Sr9Sn3O2 [P-3m1, no. 164] | r2SCAN meta-GGA | unit cell volume (Z = 1) 427.7 Å³
SrCaTi2O6 [I-42m, no. 121] | GGA-PBEsol | cell volume V 228.3 Å³ | number of atoms in the cell 20